Computed values

C12H18Cu4I4N4 in P-1 by r²SCAN+rVV10 → unit cell volume (42 atoms) 488.5 Å³
tetragonal SrCrSi in P4/nmm by r2SCAN → unit cell volume (Z = 2) 139.4 Å³
rhombohedral RaTiO3 in R-3 by r²SCANh → unit cell volume (hexagonal axes, 30 atoms) 447.0 Å³
cubic Sr2RhCuZn6 in Fm-3m by r2SCAN → cell volume V (40 atoms) 845.2 Å³
tetragonal Ba12Fe14O33 in I-4 by r²SCAN+U → volume of the conventional unit cell 2253 Å³, number of atoms in the cell 118
2H-strontium nickelate by r²SCAN+U+rVV10 → cell volume 116.9 Å³, number of formula units Z 2
monoclinic Rb2LaYTe4 in P2/m by r2SCAN → conventional cell volume 316.4 Å³, number of formula units Z 1, volume per atom 39.54 Å³
Cd2SeTe in P3m1 by PBE → unit-cell volume 132.0 Å³, number of atoms in the cell 4, volume per atom 32.99 Å³
hexagonal RbHgAs in P6_3/mmc by r2SCAN → unit cell volume 193.9 Å³, number of atoms in the cell 6
tetragonal MnFe2Pt2Ni5 in P4/mmm by MACE-MPA-0 (machine-learned potential) → volume of the unit cell (10 atoms) 125.0 Å³
monoclinic Y3Ag2Al in C2/m by HSE06 → unit-cell volume 289.6 Å³, number of formula units Z 2, volume per atom 24.13 Å³
monoclinic K3LaTb2Se6 in C2/m by r²SCAN+rVV10 → cell volume V 713.0 Å³, number of atoms in the cell 24
TaNbO4 in Cmmm by PBE → conventional cell volume 144.0 Å³, number of formula units Z 2
Nb2CAs MAX phase by PBE → unit cell volume 115.2 Å³, number of atoms in the cell 8
orthorhombic GdCr6Ga6 in Immm by PBE+U → unit cell volume (26 atoms) 386.6 Å³
monoclinic Cu3Se2S in Cc by r2SCAN → conventional cell volume (24 atoms) 458.9 Å³
triclinic Be2AlGaSi2As6 in P1 by HSE06 → volume of the unit cell 240.9 Å³, number of formula units Z 1
Cu2MgZrO4 in C2/m by r²SCANh → volume of the conventional unit cell (16 atoms) 201.1 Å³
orthorhombic barium pyroarsenate in Imma by HSE06 → volume of the unit cell (Z = 4) 569.8 Å³, volume per atom 12.95 Å³
tetragonal ordered Sn0.1Ge0.9 in I-4m2 by GFN1-xTB (tight binding) → unit cell volume 501.2 Å³, number of atoms in the cell 20
NaMgCuH4 in P21/m by r2SCAN → conventional cell volume (Z = 2) 150.8 Å³, volume per atom 10.77 Å³
rhombohedral magnesium oxide in R3m by r²SCAN+D4 → volume of the unit cell (hexagonal axes) 282.7 Å³, number of atoms in the cell 24
orthorhombic Hf15SbN8 in Imm2 by r2SCAN → unit cell volume 747.8 Å³, number of formula units Z 2
monoclinic HfZr2PtS8 in P2/m by rev-vdW-DF2 → conventional cell volume 253.1 Å³, number of atoms in the cell 12